Computed values

At the r2SCAN+U level, Y4NiMn3O12 (P-1) shows an elastic stiffness constant C45 of 1.8 GPa, an elastic stiffness constant C46 of -1.1 GPa and an elastic stiffness constant C56 of -0.1 GPa.

According to dielectric-dependent PBE0, an amorphous Mg0.9Zn0.1O/4H-SiC stack (remark: a learned potential made the glass) has a calculated band gap of the dielectric of 5.304 eV.

At the r2SCAN+rVV10 level, Li (100)/MgV2O6 (10-1) (remark: this method failed a lab check: work of separation) shows an interface separation energy of 2.85 J m⁻².

At the r2SCAN+rVV10 level, sodium hexahydroxyplatinate(IV) (P-3) shows an effective mass of holes in the a–b plane of 5.9 m₀ and an effective mass of holes in the c direction of 2.0 m₀.

According to r2SCAN, with independent particles, TiNb2C3 (P-3m1) has a k (film, λ = 365 nm) of 2.54 and a real part of the film's complex refractive index at 365 nm of 3.86.

At the r2SCAN+rVV10 level, amorphous Hf60Al16Zr16La8 oxide (remark: a learned potential made the glass; this method failed its lab check; its conductivities tend to be low) shows a κAF(100 K) of 0.390 W/m-K, a κAF(150 K) of 0.548 W/m-K, a κAF(200 K) of 0.671 W/m-K, a κAF(250 K) of 0.762 W/m-K, a κAF(400 K) of 0.911 W/m-K and a κAF(500 K) of 0.957 W/m-K.

According to r2SCAN+rVV10, amorphous 94.2HfO2–5.8Ta2O5 (mol%) (remark: a learned potential made the glass) has a density (d) of 9.351 g/cm3, a Young's modulus of 142.653 GPa, a mean cation coordination number of 6.406, a mean bond length ⟨d⟩ of 2.097 Å and an energy of formation ΔEf of -3.637 eV/atom.

At the r2SCAN meta-GGA level, Cu5O2(AsO4)2 (P-1) (at 300 K) shows a median mean free path (MFP) of heat-conducting phonons of 15 nm, a median velocity of the phonons responsible for heat conduction of 2.5 km/s and a median lifetime of heat-carrying phonons of 4.2 ps.